TaNbO5 (#31); PBE; conventional cell volume 199.1 Å³; number of atoms in the cell 14